{"compound": "MgFeF4", "space_group": "Cmmm", "method": "PBEsol", "remark": "other calculations of this phase find no net moment", "total magnetic moment [μB/formula unit]": 4.00}
{"compound": "Sc2FeCo3", "space_group": "R-3m", "method": "TASK", "magnetic moment per formula unit [μB]": 4.93}
{"compound": "V2AgTe4", "space_group": "P3m1", "method": "rev-vdW-DF2", "remark": "another spin order may be lower", "total spin moment [μB per formula unit]": 0.55}
{"compound": "Mg30NiFeO32", "space_group": "P4/mmm", "method": "r2SCAN+U", "total spin moment [μB/formula unit]": 2.00}
{"compound": "Hf7IrO16", "space_group": "P1", "method": "r2SCAN", "remark": "the magnetic order is undecided", "net magnetic moment [μB per formula unit]": 1.00}
{"compound": "dinitrogen tetroxide", "space_group": "P21/c", "method": "r2SCAN+rVV10", "magnetic moment [μB per formula unit]": 0.00}
{"compound": "LuAgV2Te4", "space_group": "P21/m", "method": "r2SCAN", "magnetic moment [μB/formula unit]": 0.00}
{"compound": "Na2Sn3", "space_group": "P4132", "method": "r2SCAN", "total magnetic moment [μB/formula unit]": 0.00}
{"compound": "FePtMn2Ni4", "space_group": "Amm2", "method": "PBEsol", "remark": "another spin order may be lower", "total magnetic moment [μB/formula unit]": 12.08}
{"compound": "Cu2ZrRuO6", "space_group": "P21", "method": "r2SCAN", "net magnetic moment [μB/formula unit]": 0.00}
{"compound": "Pt9Si", "space_group": "P4/m", "method": "r2SCAN", "total spin moment [μB/formula unit]": 0.00}
{"compound": "Hf2Zr2CN3", "space_group": "R-3m", "method": "r2SCAN", "magnetic moment per formula unit [μB]": 0.00}
{"compound": "Fe2Co4CdSi", "space_group": "R-3m", "method": "PBEsol", "remark": "another spin order may be lower", "net magnetic moment [μB per formula unit]": 10.03}
{"compound": "MnGaSn", "space_group": "I4mm", "method": "r2SCAN", "magnetic moment [μB per formula unit]": 0.00}
{"compound": "L12 Fe3Ni", "space_group": "Pm-3m", "method": "WC", "total spin moment [μB per formula unit]": 7.06}
{"compound": "Ir3Si", "space_group": "I4/mcm", "method": "r2SCAN", "net magnetic moment per formula unit [μB]": 0.00}